IrRu₂Zr₃ (space group P4/mmm); r²SCAN; hull distance: 37 meV/atom; cohesive energy of the solid: 6.90 eV/atom; N(EF): 0.43 per eV per atom; γ_band: 6.12 mJ/(mol K²); density: 10.58 g/cc; energy of formation including the spin-orbit interaction: -0.764 eV/atom
Pd₃NiZr₂HfAs₄ (space group Pm); r²SCAN; hull distance: 18 meV/atom; cohesive energy of the solid: 5.08 eV/atom; N(EF): 0.10 per eV per atom; γ_band: 2.6 mJ/(mol K²); density: 8.86 g/cc; energy of formation including the spin-orbit interaction: -0.878 eV/atom
Sr2Ni4InSb3 (space group P-4m2); r²SCAN; hull distance: 37 meV/atom; cohesive energy of the solid: 3.77 eV/atom; N(EF): 0.57 per eV per atom; γ_band: 13.5 mJ/(mol K²); density: 7.22 g/cc; energy of formation including the spin-orbit interaction: -0.540 eV/atom
ordered W₀.₅Mo₀.₅Cr₇ (space group P4/mmm); r²SCAN; hull distance: 69 meV/atom; cohesive energy of the solid: 3.83 eV/atom; N(EF): 0.15 per eV per atom; γ_band: 2.80 mJ/(mol K²); density: 7.91 g/cc; energy of formation including the spin-orbit interaction: 0.070 eV/atom
BiAl₅Ca₅ (space group P-6m2); r²SCAN; hull distance: 29 meV/atom; cohesive energy of the solid: 3.26 eV/atom; N(EF): 0.13 per eV per atom; γ_band: 3.4 mJ/(mol K²); density: 3.20 g/cc; energy of formation including the spin-orbit interaction: -0.471 eV/atom
Mn6Ga5 (space group P63/mmc); r²SCAN; hull distance: 32 meV/atom; cohesive energy of the solid: 3.24 eV/atom; N(EF): 0.48 per eV per atom; γ_band: 12.4 mJ/(mol K²); density: 6.94 g/cc
InSc₄ (space group I4/mmm); r²SCAN; hull distance: 97 meV/atom; cohesive energy of the solid: 3.91 eV/atom; N(EF): 0.56 per eV per atom; γ_band: 6.55 mJ/(mol K²); density: 4.03 g/cc
BiBa₂As (space group Cmcm); r2SCAN+rVV10; hull distance: 76 meV/atom; cohesive energy of the solid: 3.65 eV/atom; N(EF): 0.13 per eV per atom; γ_band: 1.24 mJ/(mol K²); density: 6.23 g/cc; energy of formation including the spin-orbit interaction: -1.139 eV/atom
AgRu₂MgY₄ (space group R-3m); r²SCAN; hull distance: 71 meV/atom; cohesive energy of the solid: 4.48 eV/atom; N(EF): 0.64 per eV per atom; γ_band: 12.16 mJ/(mol K²); density: 6.54 g/cc
In₂TeCl (space group Pmmn); r2SCAN+rVV10; hull distance: 99 meV/atom; cohesive energy of the solid: 2.90 eV/atom; N(EF): 0.23 per eV per atom; γ_band: 2.16 mJ/(mol K²); density: 5.42 g/cc; energy of formation including the spin-orbit interaction: -0.619 eV/atom
YbAu (space group Pm-3m); r²SCAN; hull distance: 22 meV/atom; cohesive energy of the solid: 3.65 eV/atom; N(EF): 0.98 per eV per atom; γ_band: 4.64 mJ/(mol K²); density: 13.6 g/cc; energy of formation including the spin-orbit interaction: -0.958 eV/atom
Zn₃PtCa₄ (space group Pmm2); r²SCAN; hull distance: 25 meV/atom; cohesive energy of the solid: 2.78 eV/atom; N(EF): 0.66 per eV per atom; γ_band: 12.48 mJ/(mol K²); density: 4.54 g/cc; energy of formation including the spin-orbit interaction: -0.465 eV/atom
ZrSiP₂ (space group Pm); r²SCAN; hull distance: 26 meV/atom; cohesive energy of the solid: 5.13 eV/atom; N(EF): 0.013 per eV per atom; γ_band: 0.12 mJ/(mol K²); density: 4.43 g/cc
MnAs₂ (space group Pnnm); r²SCAN; hull distance: 21 meV/atom; cohesive energy of the solid: 3.27 eV/atom; N(EF): 0.31 per eV per atom; γ_band: 2.19 mJ/(mol K²); density: 6.13 g/cc
Sr2Ni2In (space group Cmmm); r²SCAN; hull distance: 122 meV/atom; cohesive energy of the solid: 3.19 eV/atom; N(EF): 0.59 per eV per atom; γ_band: 7.00 mJ/(mol K²); density: 5.55 g/cc
Fe₃Mn (space group P4/mmm); r²SCAN; hull distance: 79 meV/atom; cohesive energy of the solid: 4.23 eV/atom; N(EF): 0.74 per eV per atom; γ_band: 7.00 mJ/(mol K²); density: 7.61 g/cc
Zn₂Rh₅SiB₂ (space group P4/mbm); r²SCAN; hull distance: 28 meV/atom; cohesive energy of the solid: 5.28 eV/atom; N(EF): 0.20 per eV per atom; γ_band: 4.8 mJ/(mol K²); density: 9.57 g/cc
Zn₂AuLa₂ (space group C2/m); r²SCAN; hull distance: 58 meV/atom; cohesive energy of the solid: 3.39 eV/atom; N(EF): 0.70 per eV per atom; γ_band: 8.25 mJ/(mol K²); density: 8.10 g/cc; energy of formation including the spin-orbit interaction: -0.558 eV/atom
MnPd3Pt12 (space group P4/mmm); r²SCAN; hull distance: 0.0 meV/atom; cohesive energy of the solid: 5.39 eV/atom; N(EF): 1.36 per eV per atom; γ_band: 51.2 mJ/(mol K²); density: 18.64 g/cc; energy of formation including the spin-orbit interaction: -0.152 eV/atom
ZnZrMg₂ (space group P4mm); r²SCAN; hull distance: 43 meV/atom; cohesive energy of the solid: 2.76 eV/atom; N(EF): 0.49 per eV per atom; γ_band: 4.64 mJ/(mol K²); density: 4.24 g/cc
InZr3S6 (space group P21/m); r²SCAN; hull distance: 76 meV/atom; cohesive energy of the solid: 5.26 eV/atom; N(EF): 0.40 per eV per atom; γ_band: 9.5 mJ/(mol K²); density: 4.46 g/cc
Co₅Nb₃B₂ (space group P4/mbm); r²SCAN; hull distance: 56 meV/atom; cohesive energy of the solid: 5.84 eV/atom; N(EF): 0.57 per eV per atom; γ_band: 13.3 mJ/(mol K²); density: 8.54 g/cc
Zn₂BaSbAs (space group P4/nmm); r²SCAN; hull distance: 125 meV/atom; cohesive energy of the solid: 2.71 eV/atom; N(EF): 0.23 per eV per atom; γ_band: 2.70 mJ/(mol K²); density: 6.32 g/cc; energy of formation including the spin-orbit interaction: -0.631 eV/atom
Pt₂LaAs₂ (space group I4/mmm); r²SCAN; hull distance: 121 meV/atom; cohesive energy of the solid: 5.18 eV/atom; N(EF): 0.49 per eV per atom; γ_band: 5.80 mJ/(mol K²); density: 11.15 g/cc; energy of formation including the spin-orbit interaction: -0.965 eV/atom
Mo₂NbTa₆ (space group C2/m); r²SCAN; hull distance: 17 meV/atom; cohesive energy of the solid: 7.36 eV/atom; N(EF): 0.97 per eV per atom; γ_band: 20.52 mJ/(mol K²); density: 14.47 g/cc; energy of formation including the spin-orbit interaction: -0.099 eV/atom
Nb₂ScSi₂ (space group P4/mbm); r²SCAN; hull distance: 34 meV/atom; cohesive energy of the solid: 6.01 eV/atom; N(EF): 0.42 per eV per atom; γ_band: 4.95 mJ/(mol K²); density: 5.80 g/cc
Ir₅Fe (space group P-62m); r²SCAN; hull distance: 69 meV/atom; cohesive energy of the solid: 6.73 eV/atom; N(EF): 1.03 per eV per atom; γ_band: 14.52 mJ/(mol K²); density: 20.17 g/cc; energy of formation including the spin-orbit interaction: -0.020 eV/atom
AuScAs₂ (space group P4/nmm); r²SCAN; hull distance: 169 meV/atom; cohesive energy of the solid: 3.95 eV/atom; N(EF): 0.33 per eV per atom; γ_band: 3.08 mJ/(mol K²); density: 8.70 g/cc; energy of formation including the spin-orbit interaction: -0.651 eV/atom
SnIrLa₄ (space group C2/c); r²SCAN; hull distance: 95 meV/atom; cohesive energy of the solid: 5.00 eV/atom; N(EF): 0.84 per eV per atom; γ_band: 11.82 mJ/(mol K²); density: 7.50 g/cc; energy of formation including the spin-orbit interaction: -0.643 eV/atom
PtYCa₂ (space group P4mm); r²SCAN; hull distance: 97 meV/atom; cohesive energy of the solid: 4.09 eV/atom; N(EF): 0.62 per eV per atom; γ_band: 5.80 mJ/(mol K²); density: 4.96 g/cc; energy of formation including the spin-orbit interaction: -0.581 eV/atom
ZnFe₆Sc₁₂ (space group Im-3); r²SCAN; hull distance: 128 meV/atom; cohesive energy of the solid: 4.09 eV/atom; N(EF): 0.91 per eV per atom; γ_band: 40.9 mJ/(mol K²); density: 4.22 g/cc
AlFePt₂ (space group Pmmm); r²SCAN; hull distance: 50 meV/atom; cohesive energy of the solid: 5.58 eV/atom; N(EF): 0.47 per eV per atom; γ_band: 4.44 mJ/(mol K²); density: 13.9 g/cc; energy of formation including the spin-orbit interaction: -0.653 eV/atom